DFT results

compound & symmetry & functional & result \\
\hline
MoTaHf & Imma, no. 74 & DFT-r2SCAN & states at Fermi level with spin-orbit coupling 0.98 per eV per atom \\
SnBa$_{3}$Sb$_{2}$O$_{9}$ & P$\bar{3}$m1, no. 164 & DFT-r2SCAN & states at Fermi level with spin-orbit coupling 0.07 per eV per atom \\
Sn$_{4}$PtPdBa$_{2}$ & Amm2, no. 38 & DFT-r2SCAN & states at Fermi level with spin-orbit coupling 0.36 per eV per atom \\
Pd$_{3}$Te$_{2}$Se$_{6}$ & R$\bar{3}$, no. 148 & DFT-r2SCAN & states at Fermi level with spin-orbit coupling 0.58 per eV per atom \\
SnCu$_{14}$Ni & Amm2, no. 38 & DFT-r2SCAN & states at Fermi level with spin-orbit coupling 0.32 per eV per atom \\
Sn$_{2}$CoLa & Pnma, no. 62 & DFT-r2SCAN & states at Fermi level with spin-orbit coupling 0.24 per eV per atom \\
Zn$_{3}$ZrHf$_{2}$ & P4/mmm, no. 123 & DFT-r2SCAN & states at Fermi level with spin-orbit coupling 0.19 per eV per atom; cohesive energy with spin-orbit coupling 3.94 eV/atom \\
AuIrSr$_{2}$C & P4/mmm, no. 123 & DFT-r2SCAN & states at Fermi level with spin-orbit coupling 0.34 per eV per atom \\
AuPtAgO$_{4}$ & Imma, no. 74 & DFT-r2SCAN & states at Fermi level with spin-orbit coupling 0.25 per eV per atom \\
Al$_{8}$Ni$_{4}$Hf & I4/mmm, no. 139 & DFT-r2SCAN & states at Fermi level with spin-orbit coupling 0.43 per eV per atom; cohesive energy with spin-orbit coupling 4.65 eV/atom \\
Cu5Au4Zn2 & P2/m & DFT-r2SCAN & states at Fermi level with spin-orbit coupling 0.29 per eV per atom \\
Au$_{4}$ScCa$_{3}$ & P4/mmm, no. 123 & DFT-r2SCAN & states at Fermi level with spin-orbit coupling 0.52 per eV per atom \\
Ta2Pt9Zn & P4/mmm & DFT-r2SCAN & states at Fermi level with spin-orbit coupling 0.10 per eV per atom; cohesive energy with spin-orbit coupling 5.88 eV/atom \\
ZrSb & P6$_{3}$/mmc, no. 194 & r2SCAN+rVV10 & states at Fermi level with spin-orbit coupling 0.65 per eV per atom \\
Mn2CrTe4 & Imma & r2SCAN+rVV10 & states at Fermi level with spin-orbit coupling 0.35 per eV per atom \\
GaPt$_{8}$La$_{3}$ & R3m, no. 160 & DFT-r2SCAN & states at Fermi level with spin-orbit coupling 0.55 per eV per atom \\
Ir$_{2}$RhMg$_{3}$YGd$_{2}$ & Amm2, no. 38 & DFT-r2SCAN & states at Fermi level with spin-orbit coupling 0.48 per eV per atom \\
Y3IrPd2Sn3 & P-62m & DFT-r2SCAN & states at Fermi level with spin-orbit coupling 0.43 per eV per atom \\
Zr3CoAu & C2/m & DFT-r2SCAN & states at Fermi level with spin-orbit coupling 0.97 per eV per atom \\
Ga$_{2}$Ir$_{4}$MgSc & P4/mmm, no. 123 & DFT-r2SCAN & states at Fermi level with spin-orbit coupling 0.18 per eV per atom \\
ZnZrHf$_{2}$ & P4/mmm, no. 123 & DFT-r2SCAN & states at Fermi level with spin-orbit coupling 1.00 per eV per atom; cohesive energy with spin-orbit coupling 4.88 eV/atom \\
BiPdTi & I4/mmm, no. 139 & DFT-r2SCAN & states at Fermi level with spin-orbit coupling 0.59 per eV per atom \\
HgEu & Pm$\bar{3}$m, no. 221 & DFT-r2SCAN & states at Fermi level with spin-orbit coupling 0.82 per eV per atom \\
Sn$_{3}$Rh$_{2}$Y$_{3}$ & P$\bar{6}$2m, no. 189 & DFT-r2SCAN & states at Fermi level with spin-orbit coupling 0.54 per eV per atom \\